First-principles data

Ga3NP2 in P3m1 by PBE → volume of the unit cell (Z = 1) 106.6 Å³
Nb2O5 in I4/mmm by PBEsol → unit cell volume 263.7 Å³, number of formula units Z 2
CaZn(SeO3)2 in P21/c by r2SCAN → volume of the conventional unit cell (Z = 2) 256.2 Å³
ZnY6Ge2S14 in P3 by HSE06 → unit cell volume 482.1 Å³, number of formula units Z 1, volume per atom 20.96 Å³
ErRh3B2 in P6/mmm by r2SCAN → cell volume (Z = 1) 77.64 Å³, volume per atom 12.94 Å³
rhombohedral FeCuO2 by PBE+D3 → unit cell volume (hexagonal axes) 136.0 Å³, number of atoms in the cell 12
cinnabar (HgS) in P3221 by r2SCAN+rVV10 → unit cell volume (6 atoms) 142.9 Å³
Nowotny–Juza ZnLiN by PET-OMAD-S (machine-learned potential) → volume of the conventional unit cell 114.4 Å³, number of formula units Z 4
GaAlAsSb in P3m1 by LDA → cell volume 100.5 Å³, number of atoms in the cell 4
GaN in P63/mmc by r2SCAN+D4 → volume of the unit cell 44.29 Å³, number of atoms in the cell 4, volume per atom 11.07 Å³
Mg3GeTe4 in I-42m by r2SCAN+rVV10 → cell volume V (Z = 2) 550.4 Å³
ZrHfN2 in P-6m2 by PET-OMAD-S (machine-learned potential) → unit-cell volume (4 atoms) 46.13 Å³, volume per atom 11.53 Å³
TaCo3Li2O8 in R-3m by vdW-DF-cx → conventional cell volume (hexagonal axes) 407.4 Å³, number of formula units Z 3, volume per atom 9.700 Å³
Bi3YSe4F4 in P3m1 by r2SCAN+D3(BJ) → unit cell volume (12 atoms) 257.5 Å³, volume per atom 21.46 Å³
TiGe in Immm by HSE06 → conventional cell volume (16 atoms) 262.7 Å³
AlLa2Si in Amm2 by HSE06 → volume of the unit cell (Z = 2) 220.3 Å³